tetragonal holmium selenide HoSe2 (P4/nmm, #129) by r2SCAN meta-GGA → avg. Im ε_inter for λ from 800 to 2500 nm 0.82
LaTaCo (P4/nmm) by r2SCAN meta-GGA → avg. Im ε_inter for λ from 800 to 2500 nm 20
rhombohedral nickel gold arsenide NiAu3As8 (R-3, #148) by r2SCAN meta-GGA → avg. Im ε_inter for λ from 800 to 2500 nm 25
orthorhombic intermetallic Zr3Ir5 (Cmmm, #65) by r2SCAN meta-GGA → avg. Im ε_inter for λ from 800 to 2500 nm 36